First-principles data

[HSE] K2AuAsS4 (space group P2_1/m, No. 11): valence band complexity factor N_v*K* from HSE06 = 3.3, minimum effective mass of holes over all directions at the HSE06 level = 0.41 m₀, HSE06 minimum direct VB1–VB2 splitting near the VBM = 0.23 eV, assured hole complexity factor calculated with the HSE06 hybrid functional = 2.9, assured hole density-of-states effective mass (HSE06) = 2.11 m₀